three-coordinated O vacancy next to the Sc dopant in ZrO2 (Δμ(O) = −4.5 eV) by VASP (HSE06 single points, Freysoldt) (remark: Fermi level 2 eV below the conduction edge) => formation energy 1.01 eV